Simulation summary

MnCu5 in C2/m was studied in r2SCAN, by a search for non-collinear orders, where its total magnetic moment allowing for noncollinear order equals 4.12 μB per formula unit.